Computed values

Task: estimate the r²SCAN+rVV10 result for monoclinic RuIrTeO6 (P2_1, No. 4).
Answer: maximum magnetic moment on an individual atom 0.83 μB, net magnetization 0.00 T and Fermi-level spin polarization magnitude 0.00 %

Q: What does r²SCAN give for rhombohedral V6ZnSn (R-3m, No. 166)?
A: The maximum magnetic moment on an individual atom is 1.96 μB and the net magnetization is 0.00 T.

Task: estimate the r²SCAN result for orthorhombic HfTiMn2FeSi (Cmc2_1, No. 36).
Answer: maximum magnetic moment on an individual atom 2.53 μB, net magnetization 0.68 T and Fermi-level spin polarization magnitude 46 %

Task: estimate the r²SCAN+rVV10 result for monoclinic FeTiAsSe2 (P2/m, No. 10).
Answer: maximum magnetic moment on an individual atom 3.08 μB, net magnetization 0.13 T and Fermi-level spin polarization magnitude 17 %

Q: What does r²SCAN+rVV10 give for monoclinic ZnNiSb2S5 (Pm, No. 6)?
A: The maximum magnetic moment on an individual atom is 1.21 μB, the net magnetization is 0.00 T and the energy advantage of parallel spin alignment over the best alternative arrangement is -82 meV per magnetic atom.

Task: estimate the r²SCAN+rVV10 result for orthorhombic NiBTe3 (Pnnm, No. 58).
Answer: maximum magnetic moment on an individual atom 0.68 μB, net magnetization 0.00 T, Fermi-level spin polarization magnitude 0.00 % and energy advantage of parallel spin alignment over the best alternative arrangement -23 meV per magnetic atom

Task: estimate the r²SCAN result for SrRu2SiBi2 (P21/m) (remark: the magnetic order is undecided).
Answer: maximum magnetic moment on an individual atom 0.29 μB, net magnetization 0.00 T, Fermi-level spin polarization magnitude 0.00 % and energy advantage of parallel spin alignment over the best alternative arrangement -2 meV per magnetic atom

Task: estimate the r²SCAN result for LiCaFeN2 (P21/c).
Answer: maximum magnetic moment on an individual atom 3.11 μB, net magnetization 0.00 T and energy advantage of parallel spin alignment over the best alternative arrangement -625 meV per magnetic atom

Q: What does r²SCAN+U give for orthorhombic PtAu2CrO6 (Cmmm, No. 65)?
A: The maximum magnetic moment on an individual atom is 1.22 μB, the net magnetization is 0.06 T, the Fermi-level spin polarization magnitude is 15 % and the energy advantage of parallel spin alignment over the best alternative arrangement is 5 meV per magnetic atom.

Q: What does r²SCAN give for tetragonal LaVMn2 (P4/nmm, No. 129)?
A: The maximum magnetic moment on an individual atom is 3.53 μB, the net magnetization is 0.06 T and the Fermi-level spin polarization magnitude is 7 %.

Task: estimate the r²SCAN+U result for rhombohedral Y3MoO6 (R-3, No. 148).
Answer: maximum magnetic moment on an individual atom 1.82 μB, net magnetization 0.00 T and energy advantage of parallel spin alignment over the best alternative arrangement -1 meV per magnetic atom

Q: What does PBEsol give for cubic Ti3AuO (Pm-3m, No. 221) (remark: the magnetic order is undecided)?
A: The maximum magnetic moment on an individual atom is 0.18 μB, the net magnetization is 0.15 T, the Fermi-level spin polarization magnitude is 8 % and the energy advantage of parallel spin alignment over the best alternative arrangement is 2 meV per magnetic atom.

Q: What does r²SCAN+rVV10 give for hexagonal Zn2Nb2Te5 (P6_3/mmc, No. 194)?
A: The maximum magnetic moment on an individual atom is 1.05 μB, the net magnetization is 0.00 T, the Fermi-level spin polarization magnitude is 0.00 % and the energy advantage of parallel spin alignment over the best alternative arrangement is -67 meV per magnetic atom.

Q: What does r²SCAN give for trigonal GdInO2 (P3m1, No. 156) (remark: the magnetic order is undecided)?
A: The maximum magnetic moment on an individual atom is 6.85 μB.

Q: What does r²SCAN+U give for monoclinic Pb4Bi3Fe2Cr3O16 (C2, No. 5)?
A: The maximum magnetic moment on an individual atom is 3.71 μB, the net magnetization is 0.00 T and the energy advantage of parallel spin alignment over the best alternative arrangement is -36 meV per magnetic atom.

Q: What does r²SCAN give for Co2ZrAl (Fm-3m)?
A: The maximum magnetic moment on an individual atom is 1.26 μB, the net magnetization is 0.00 T, the Fermi-level spin polarization magnitude is 0.00 % and the energy advantage of parallel spin alignment over the best alternative arrangement is -52 meV per magnetic atom.
Experiment gives it a saturation moment per atom of 0.15 μB (L2_1).

Task: estimate the r²SCAN+rVV10 result for rhombohedral Ba4Ti3V(BO3)8 (R-3c, No. 167) (remark: the magnetic order is undecided).
Answer: maximum magnetic moment on an individual atom 0.82 μB, net magnetization 0.02 T and energy advantage of parallel spin alignment over the best alternative arrangement 0.0 meV per magnetic atom

Task: estimate the r²SCAN+rVV10 result for monoclinic NiPtS2 (C2/m, No. 12).
Answer: maximum magnetic moment on an individual atom 1.24 μB, net magnetization 0.00 T and energy advantage of parallel spin alignment over the best alternative arrangement -94 meV per magnetic atom